Calculated properties

* monolayer SnO on Nb2CS2: r2SCAN+rVV10 with HSE06 band edges (remark: this method failed a lab check: a barrier's change between two contacts, against spectra) electron injection barrier 3.052 eV, hole injection barrier 0.937 eV